Simulation summary

Calculations on Na3Cd3OsO8 (space group R-3m, no. 166) with DFT-r2SCAN yield a principal EFG component Vzz at the Na site of -0.82 ×10²¹ V/m², an EFG asymmetry (Na) of 0.02, a magnitude of CQ(Na) of 2.06 MHz, a highest pure quadrupole resonance frequency of sodium of 1.03 MHz, a principal EFG component Vzz at the Cd site of -13.7 ×10²¹ V/m² and an EFG asymmetry (Cd) of 0.86.

With r²SCAN+rVV10, we obtain for C11H14ClN3O3S (space group P-1, no. 2) a principal EFG component Vzz at the S site of 16.1 ×10²¹ V/m², an EFG asymmetry (S) of 0.49, a magnitude of CQ(S) of 27.0 MHz, a highest pure quadrupole resonance frequency of sulfur of 14.1 MHz, a principal EFG component Vzz at the Cl site of 2.99 ×10²¹ V/m² and an EFG asymmetry (Cl) of 0.76.